[r2SCAN, against HSE06's band edges] Al2SiTe [I-42d], Co replacing Al: acceptor energy level E_A measured from the top of the valence band = 0.75 eV, deepest defect transition level, from the nearer of the VBM and CBM = 0.75 eV